Pr2Pd2O7 [Fd-3m] / r²SCAN shifted to the HSE06 gap / direct absorption at 589 nm 0.00 per μm / efficiency of an ideal solar cell 0.5 μm thick by direct absorption 5.8 %